Within r²SCAN, Ir2Pt3Cu2 (R3m) (remark: doubtful: it includes the strain energy of another functional's geometry) is found to have a ΔHf of 0.0 eV/atom.